When BiCuSeO [P4/nmm] is calculated with PET-OMAD-S (machine-learned potential), the unit cell volume (Z = 2) is 135.0 Å³. We ran DFT-r2SCAN on ZrTiN2 [C2/m] and found that its conventional cell volume is 260.4 Å³ and its number of atoms in the cell is 24. When MgAgSb [F-43m] is calculated with DFT (LDA), the conventional cell volume (12 atoms) is 262.8 Å³. When Pt9Sn2Ge [P4/mmm] is calculated with DFT-r2SCAN, the unit cell volume (12 atoms) is 191.3 Å³. We ran DFT-r2SCAN on SrCu3Ga2 [Cmcm] and found that its volume of the unit cell is 421.2 Å³ and its number of formula units Z is 4. When TiMo5 [C2/m] is calculated with PET-MAD-S 1.6 (machine-learned potential), the unit cell volume is 188.7 Å³ and the number of atoms in the cell is 12. We ran PET-MAD-S 1.6 (machine-learned potential) on CsLiHfBr4Cl2 [C2] and found that its unit cell volume is 636.9 Å³ and its number of formula units Z is 2. We ran PET-OMat-S (machine-learned potential) on InGa2SbAs2 [P3m1] and found that its cell volume V is 167.2 Å³, its number of atoms in the cell is 6 and its volume per atom is 27.87 Å³. When SmPdGa3 [I-4m2] is calculated with DFT-PBE, the unit cell volume is 197.9 Å³ and the number of formula units Z is 2. We ran MACE-MPA-0 (machine-learned potential) on cubic SnO2 [Pa-3] and found that its conventional cell volume (12 atoms) is 137.2 Å³ and its volume per atom is 11.44 Å³. When LaGa2P3 [P3m1] is calculated with r2SCAN+rVV10, the cell volume is 1761 Å³ and the number of atoms in the cell is 78. We ran rev-vdW-DF2 on PdPtS2 [Pmmm] and found that its volume of the unit cell is 75.36 Å³ and its number of atoms in the cell is 4. When Ag2CdPbO4 [P2/m] is calculated with MACE-MPA-0 (machine-learned potential), the volume of the conventional unit cell is 117.9 Å³ and the number of formula units Z is 1. We ran DFT-r2SCAN on CaLaIr4Ga4 [P4/mmm] and found that its unit cell volume (Z = 1) is 185.0 Å³ and its volume per atom is 18.50 Å³. When FeIr4ZnGa2 [P4/mmm] is calculated with DFT-r2SCAN, the volume of the unit cell (Z = 1) is 109.0 Å³. We ran DFT-r2SCAN on YCu2TlP2 [P-3m1] and found that its unit cell volume is 117.9 Å³, its number of formula units Z is 1 and its volume per atom is 19.65 Å³. We ran DFT (LDA) on LaCoIr [Imma] and found that its unit-cell volume is 199.4 Å³ and its number of atoms in the cell is 12. When TaNb3N4 [R-3m] is calculated with DFT-PBEsol, the volume of the conventional unit cell (hexagonal axes, 24 atoms) is 252.1 Å³. When ZnCd3STe3 [P3m1] is calculated with MACE-MPA-0 (machine-learned potential), the conventional cell volume is 260.9 Å³ and the number of atoms in the cell is 8. When Li4FePtO6 [C2] is calculated with r2SCAN+U, the unit-cell volume is 214.1 Å³ and the number of atoms in the cell is 24. We ran MACE-MPA-0 (machine-learned potential) on YAlP2 [P3m1] and found that its volume of the conventional unit cell (Z = 1) is 101.6 Å³. When CuTlS2 [P-4m2] is calculated with MACE-MPA-0 (machine-learned potential), the unit cell volume is 91.72 Å³ and the number of atoms in the cell is 4. When Y3AgZn2 [P4/mmm] is calculated with AM05, the cell volume is 133.5 Å³ and the number of atoms in the cell is 6. We ran r2SCAN+rVV10 on YBiTe3 [R-3m] and found that its volume of the unit cell (hexagonal axes, 30 atoms) is 1050 Å³. We ran PBE+D3(BJ) on Sn2Mo2S7Se [P3m1] and found that its volume of the conventional unit cell is 237.1 Å³ and its number of formula units Z is 1. We ran PET-OMAD-S (machine-learned potential) on SrBe2N2 [I4/mcm] and found that its unit cell volume is 233.0 Å³ and its number of atoms in the cell is 20. When Al3B3N5P [Cm] is calculated with DFT-PBEsol, the cell volume V is 248.1 Å³ and the number of formula units Z is 2. We ran r2SCAN+rVV10 on Ga5BiP4 [Pmn2_1] and found that its unit cell volume is 1714 Å³, its number of formula units Z is 8 and its volume per atom is 21.42 Å³. When MnCu4S5 [I-4] is calculated with MACE-MPA-0 (machine-learned potential), the unit-cell volume (Z = 2) is 359.3 Å³. We ran DFT-PBE on Co6CrGe6 [P6/mmm] and found that its unit cell volume is 168.6 Å³ and its number of formula units Z is 1. We ran DFT-r2SCAN on Li2AlReO6 [R3] and found that its unit-cell volume (hexagonal axes, Z = 3) is 277.2 Å³. When SiSeH2 [Cm] is calculated with DFT (LDA), the volume of the unit cell (8 atoms) is 141.6 Å³.